Computed values

We ran HSE06 on a vacancy on the Sr sublattice in GeMgSr (Pnma, orthorhombic) and found that its acceptor level (0/-) above E_v is 0.00 eV, its acceptor level (0/-) below E_c is 0.39 eV, its double acceptor level (-/2-) above E_v is 0.03 eV and its double acceptor level (-/2-) below E_c is 0.36 eV.
When Se replacing As in As2Ba (Pc, monoclinic) (2a (0.72, 0.15, 0.25)) is calculated with HSE06, the donor level (+/0) above E_v is 0.71 eV and the donor level (+/0) below E_c is 0.11 eV.
We ran r2SCAN with HSE06 band edges on Al on Mg's site in Mg2Si2AsP3 (C2) and found that its donor level (+/0) above E_v is 1.89 eV and its donor level (+/0) below E_c is 0.05 eV.
We ran HSE06 on a vacancy on the Cd sublattice in CdHgSeTe (R3m, rhombohedral) (remark: further charges may be stable) and found that its transition level (2+/-) above E_v is 0.08 eV, its transition level (2+/-) below E_c is 0.32 eV, its double acceptor level (-/2-) above E_v is 0.10 eV and its double acceptor level (-/2-) below E_c is 0.30 eV.
We ran HSE06 on the O self-interstitial in KO2Sc (R-3m, rhombohedral) and found that its donor level (+/0) above E_v is 0.82 eV, its donor level (+/0) below E_c is 4.54 eV, its transition level (0/2-) above E_v is 3.50 eV and its transition level (0/2-) below E_c is 1.87 eV.
When a vacancy on the O sublattice in Bi10Mo3O24 (C2, monoclinic) (Wyckoff site 4c, atomic coordinates 0.11, 0.76, 0.42) is calculated with HSE06 (remark: further charges may be stable), the transition level (2+/0) above E_v is 2.87 eV, the transition level (2+/0) below E_c is 0.94 eV, the acceptor level (0/-) above E_v is 3.10 eV and the acceptor level (0/-) below E_c is 0.71 eV.
We ran HSE06 on Sm on Mg's site in Mg2GeO4 (Imma) (site 4e at 0 0.25 0.64) (remark: 4f levels left out) and found that its donor level (+/0) above E_v is 4.87 eV and its donor level (+/0) below E_c is 0.06 eV.
We ran HSE06 on a pair made of a substitutional S dopant and the C self-interstitial in cubic diamond (carbon) (remark: the host may rearrange around S_C–C_i(0); the host may rearrange around S_C–C_i(-1)) and found that its acceptor level (0/-) above E_v is 4.47 eV and its acceptor level (0/-) below E_c is 0.84 eV.
We ran r²SCAN on Te on Sb's site next to a vacancy of Sb in zinc-blende GaSb (F-43m) (remark: the host may rearrange around Te_Sb–v_Sb(+2); Te_Sb–v_Sb(0) can rearrange into a lower defect; the host may rearrange around Te_Sb–v_Sb(0); Te_Sb–v_Sb can rearrange into a lower defect) and found that its transition level (2+/0) above E_v is -0.15 eV.
When a H interstitial defect in O6ScY3 (R-3, rhombohedral) is calculated with DD-RSH-CAM (remark: further charges may be stable), the transition level (+/-) above E_v is 4.85 eV and the transition level (+/-) below E_c is 2.69 eV.
We ran HSE06 on a pair made of a vacancy on the O sublattice and a H interstitial defect in wurtzite beryllium monoxide (P63mc, hexagonal) (remark: the atom fills the vacancy) and found that its transition level (3+/+) above E_v is 1.56 eV, its transition level (3+/+) below E_c is 8.01 eV, its transition level (+/-) above E_v is 7.07 eV and its transition level (+/-) below E_c is 2.51 eV.
We ran r2SCAN with HSE06 band edges on a H interstitial defect in InO3Sc (R-3, rhombohedral) and found that its transition level (+/-) above E_v is 4.04 eV and its transition level (+/-) below E_c is 0.84 eV.
When a H interstitial defect in Ca2HfO4 (Pbam, orthorhombic) is calculated with HSE06, the transition level (+/-) above E_v is 3.57 eV and the transition level (+/-) below E_c is 1.89 eV.
We ran DD-RSH-CAM on Au replacing Zr in monoclinic zirconium(IV) oxide (P21/c, monoclinic) and found that its transition level (+/-) above E_v is 1.75 eV, its transition level (+/-) below E_c is 4.52 eV, its double acceptor level (-/2-) above E_v is 3.63 eV, its double acceptor level (-/2-) below E_c is 2.64 eV, its triple acceptor level (2-/3-) above E_v is 4.23 eV and its triple acceptor level (2-/3-) below E_c is 2.04 eV.
When interstitial Sr in BaSr3O4 (Cmmm) is calculated with r2SCAN with HSE06 band edges (remark: further charges may be stable), the double donor level (2+/+) above E_v is 3.69 eV.
When O vacancy in HfNb3O6 (R-3) (site 18f at 0.02 0.2 0.67) is calculated with DD-RSH-CAM, the donor level (+/0) above E_v is 0.72 eV, the donor level (+/0) below E_c is 1.68 eV, the acceptor level (0/-) above E_v is 1.88 eV, the acceptor level (0/-) below E_c is 0.53 eV, the double acceptor level (-/2-) above E_v is 2.25 eV and the double acceptor level (-/2-) below E_c is 0.16 eV.